Calculated properties

- Ca5NbN5 [Pbcm], temperature: 300, mass of: Nb, mass: 50.9: Boltzmann equation in r2SCAN, with Nb's mass set to 50.9 wave-like tunneling fraction of the lattice thermal conductivity at room temperature from the Boltzmann transport equation in r2SCAN with the mass of one element altered 15.89 %, four-phonon contribution to the total scattering rate of heat-carrying phonons at room temperature with one element's mass modified (BTE, r2SCAN) 5.1 %, phonon MFP at 50% κ_L accumulation at room temperature from the r2SCAN BTE with the atomic mass of one element modified 28.2 nm, κ_L along a at room temperature (BTE, r2SCAN, one element's mass modified) 4.13 W/m-K, r2SCAN lattice thermal conductivity κ_lat in the b direction at room temperature from the Boltzmann transport equation with one element's mass altered 3.78 W/m-K, r²SCAN Boltzmann transport lattice thermal conductivity κ_lat along c at room temperature with an artificial mass for one element 5.46 W/m-K
- stannite-type Cu2ZnSiTe4, temperature: 300, mass of: Te, mass: 55.5: Boltzmann equation in r2SCAN, with Te's mass set to 55.5 wave-like tunneling fraction of the lattice thermal conductivity at room temperature from the Boltzmann transport equation in r2SCAN with the mass of one element altered 1.24 %, four-phonon contribution to the total scattering rate of heat-carrying phonons at room temperature with one element's mass modified (BTE, r2SCAN) 11.6 %, phonon MFP at 50% κ_L accumulation at room temperature from the r2SCAN BTE with the atomic mass of one element modified 297.4 nm, κ_L along a at room temperature (BTE, r2SCAN, one element's mass modified) 8.77 W/m-K, r2SCAN lattice thermal conductivity κ_lat in the b direction at room temperature from the Boltzmann transport equation with one element's mass altered 8.77 W/m-K, r²SCAN Boltzmann transport lattice thermal conductivity κ_lat along c at room temperature with an artificial mass for one element 7.48 W/m-K
- Zn3BeS4 [R3m], temperature: 300, mass of: Be, mass: 65.4: Boltzmann equation in r2SCAN, with Be's mass set to 65.4 wave-like tunneling fraction of the lattice thermal conductivity at room temperature from the Boltzmann transport equation in r2SCAN with the mass of one element altered 2.31 %, four-phonon contribution to the total scattering rate of heat-carrying phonons at room temperature with one element's mass modified (BTE, r2SCAN) 10.1 %, phonon MFP at 50% κ_L accumulation at room temperature from the r2SCAN BTE with the atomic mass of one element modified 102.3 nm, κ_L along a at room temperature (BTE, r2SCAN, one element's mass modified) 13.68 W/m-K, r2SCAN lattice thermal conductivity κ_lat in the b direction at room temperature from the Boltzmann transport equation with one element's mass altered 13.68 W/m-K, r²SCAN Boltzmann transport lattice thermal conductivity κ_lat along c at room temperature with an artificial mass for one element 15.86 W/m-K